[PBEsol, quasi-harmonic to first order, at constant pressure] D022 niobium trialuminide (NbAl3): heat capacity at constant pressure at 300 K by PBEsol = 88.8 J/(mol K)
[PET-OMat, harmonic (on a structure that the potential relaxed and DFT didn't)] MnB2O4 in #82: ratio of the lowest phonon gap's upper edge to its lower (1 if there is no gap) by a learned potential = 1, zero-point energy by a learned potential = 106.1 meV per atom, vibrational entropy at 298 K by a learned potential = 83.3 J/(mol K), harmonic heat capacity at 298 K by a learned potential = 99.4 J/(mol K)
[PBEsol, harmonic] TiW2NiB3 in #63: ratio of the lowest phonon gap's upper edge to its lower (1 if there is no gap) by PBEsol = 1.11, zero-point energy by PBEsol = 69.6 meV per atom, vibrational entropy at 298 K by PBEsol = 124.6 J/(mol K)
[GGA-PBEsol] GaF3 in R-3c: mean electronic relative permittivity = 2.343, mean linear thermal expansion coefficient at 300 K = 19.59 10⁻⁶/K, thermal expansion coefficient across the c axis at 300 K = 28.37 10⁻⁶/K, thermal expansion coefficient along the c axis at 300 K = 2.021 10⁻⁶/K, mean Grüneisen parameter at 300 K = 0.684, heat capacity at constant pressure at 300 K = 83.08 J/(mol K); vs lab value: heat capacity = 88.8 J/(mol K)
[GGA-PBEsol] B1 lithium bromide (LiBr), under an applied pressure of 5 GPa: mean linear thermal expansion coefficient at 300 K = 23.04 10⁻⁶/K, mean Grüneisen parameter at 300 K = 1.580, heat capacity at constant pressure at 300 K = 47.04 J/(mol K), entropy at 298.15 K = 61.66 J/(mol K); vs lab value: LiBr (Fm-3m) at ambient pressure: heat capacity = 48.91 J/(mol K) (298 K), standard entropy = 74.3 J/(mol K) (298 K); LiBr (NaCl structure, Fm-3m) at ambient pressure: Grüneisen parameter = 1.94 (from thermal data); LiBr (rocksalt, Fm-3m) at ambient pressure: linear thermal expansion coefficient = 49.5 10⁻⁶/K (293 K)
[PBEsol, quasi-harmonic to first order, at constant pressure, with the electrons' part, if any] Zr5Sn3Si in #193: heat capacity at constant pressure at 300 K by PBEsol = 216.9 J/(mol K)
[PBEsol, harmonic, at constant volume] LaO(OH) in P21: harmonic heat capacity at 298 K by PBEsol = 70.0 J/(mol K)
[PET-OMAD-S (machine-learned potential)] zinc blende gallium antimonide (GaSb): mean linear thermal expansion coefficient at 300 K = 6.458 10⁻⁶/K, mean Grüneisen parameter at 300 K = 0.668, heat capacity at constant pressure at 300 K = 47.86 J/(mol K), entropy at 298.15 K = 78.82 J/(mol K); vs lab value: linear thermal expansion coefficient = 6.7 10⁻⁶/K (300 K), Grüneisen parameter = 0.75 (high-temperature value, thermal expansion), heat capacity = 48.6 J/(mol K) (zincblende, single crystal, 298 K), standard entropy = 76.1 J/(mol K) (298 K)
[GGA-PBEsol] TaRuSb in #216: mean linear thermal expansion coefficient at 300 K = 5.652 10⁻⁶/K, mean Grüneisen parameter at 300 K = 1.621, heat capacity at constant pressure at 300 K = 70.98 J/(mol K), entropy at 298.15 K = 96.48 J/(mol K)
[GGA-PBEsol] CsLuS2 in #166: lowest optical phonon at the zone centre (negative if imaginary) = 57.08 cm⁻¹, mean linear thermal expansion coefficient at 300 K = 14.15 10⁻⁶/K, thermal expansion coefficient across the c axis at 300 K = 13.46 10⁻⁶/K, thermal expansion coefficient along the c axis at 300 K = 15.53 10⁻⁶/K, mean Grüneisen parameter at 300 K = 1.379, heat capacity at constant pressure at 300 K = 96.08 J/(mol K)
[PET-OMAD-S (machine-learned potential)] wurtzite indium(III) nitride (InN), under an applied pressure of 3 GPa: entropy at 298.15 K = 46.18 J/(mol K); vs lab value: InN (hexagonal, P63mc) at ambient pressure: standard entropy = 43.5 J/(mol K) (298 K)
[GGA-PBEsol] rock salt scandium arsenide (ScAs) in #225, under an applied pressure of 15 GPa: mean linear thermal expansion coefficient at 300 K = 6.124 10⁻⁶/K, mean Grüneisen parameter at 300 K = 1.280, heat capacity at constant pressure at 300 K = 45.28 J/(mol K), entropy at 298.15 K = 51.38 J/(mol K)